Computed values

r2SCAN+rVV10 run on rhombohedral SnNb2S4 [R-3m, #166] finished: total magnetic moment per atom = 0.00 μ_B/atom
r2SCAN+rVV10 run on B4H10 [P21/c] finished: ΔE_f = -0.06 eV/atom
HSE06 run on monoclinic BaSr2Mn2Si4O14 [C2, #5] finished: magnitude of the largest Mn magnetic moment within atomic spheres = 3.32 μ_B
r2SCAN with spin–orbit coupling run on orthorhombic Sr2ZnSbAs [Cmc21, #36] finished: SOC-induced valence-band spin splitting = 11 meV, valence-band spin-splitting coefficient α = 0.37 eV Å, spin splitting Δ_CB = 4 meV, k-linear conduction-band spin-splitting coefficient = 0.34 eV Å